DFT results

Q: What does PBE0 give for the aluminum–chlorine complex (Al_Zr–Cl_O) in monoclinic ZrO₂?
A: The binding energy of the complex (energy released on pairing) for Al_Zr[−] + Cl_O[+] -> (Al_Zr–Cl_O)[0] is 1.76 eV and the binding energy of the complex (energy released on pairing) for Al_Zr[−] + Cl_O[0] -> (Al_Zr–Cl_O)[−] is 1.54 eV.